Calculations on B9C3N8 (C2/m) with DFT (r2SCAN) yield a unit-cell volume of 1517 Å³ and a number of atoms in the cell of 160.
Calculations on monoclinic Zn2Cd9Hg9Te4S16 (P2, no. 3) with r2SCAN+rVV10 yield a unit cell volume of 1046 Å³ and a number of formula units Z of 1.
With DFT (r2SCAN), we obtain for monoclinic Mg4CaSr3O8 (Pm, no. 6) a volume of the conventional unit cell of 206.2 Å³ and a number of formula units Z of 1.
Calculations on trigonal CoSr3Ge5O14 (P321, no. 150) with PBE+U yield a volume of the conventional unit cell (23 atoms) of 316.7 Å³ and a volume per atom of 13.77 Å³.